Computed values

Rb2CaPbCl6 (P21/c) by r2SCAN+rVV10 shifted to the HSE06 gap → onset of direct absorption at 1 per μm 5.49 eV, theoretical onset above band gap 0.08 eV, onset of direct absorption at 10 per μm 5.59 eV, direct absorption at 589 nm 0.00 per μm, efficiency of an ideal solar cell 0.5 μm thick by direct absorption 0.0 %
BaPdCuSb₂ (P4/nmm) by r2SCAN → wavelength (dip in reflectance) 550 nm, reflectance (dip in reflectance) 31 %
Sr₄P₂O (Cmce) by r2SCAN+rVV10 → bulk over shear modulus 1.67, longitudinal sound speed 5.00 km/s, transverse sound speed 2.88 km/s, mean sound speed 3.20 km/s, Debye temperature 321 K, minimum lattice thermal conductivity 0.68 W/(m K)
BiScS3 (P21/m), at 300 K by r2SCAN+rVV10 → median free path (heat carriers) 28 nm, median speed (heat carriers) 2.1 km/s, median lifetime (heat carriers) 15 ps